PaPdSi [P3m1]
functional: r²SCAN
real permittivity ε′ at 633 nm: -1.4
imaginary relative permittivity (2nk) at 633 nm: 27

Ag5Cl2F3 [#12]
functional: r2SCAN shifted to the HSE06 gap
n (λ = 589 nm, E at 16° to c): 2.06
index of refraction at 50° to the a-axis for a wavelength of 589 nm: 2.12
n (E ∥ b, λ = 589 nm): 2.14